| Formula | Theory | Minimum interfacial distance [angstrom] | Potential step due to the interface dipole [eV] |
|---|---|---|---|
| YSi2(10-11) [P6/mmm]/Bi2O2Te(101) [I4/mmm] | r²SCAN+rVV10 | 1.63 | 0.681 |
| CuAl(11-2) [C2/m]/SrZn2As2(10-11) [P-3m1] | r²SCAN+rVV10 | 2.39 | 0.721 |